Calculated properties

formula, space group, system, functional, formation energy [eV]
CsKZnSn, Ama2, "point defect V_{Sn}⁰, 32 atoms per supercell, pure elements as reference", DFT (PBEsol), 1.8